DFT results

Q: What does PET-MAD-S 1.6 (machine-learned potential) give for CaAu2Cd in Fm-3m, cubic?
A: The cell volume is 340.2 Å³ and the number of atoms in the cell is 16.

Q: What does r2SCAN+rVV10 give for Li4AgI5 in R3m, rhombohedral?
A: The unit cell volume (hexagonal axes, 30 atoms) is 850.8 Å³ and the volume per atom is 28.36 Å³.

Q: What does PET-OMAD-S (machine-learned potential) give for CaLa2Pd in Pnma, orthorhombic?
A: The unit cell volume (16 atoms) is 476.8 Å³.

Q: What does rSCAN give for Ta2WRu in Fm-3m, cubic?
A: The conventional cell volume (Z = 4) is 259.4 Å³ and the volume per atom is 16.21 Å³.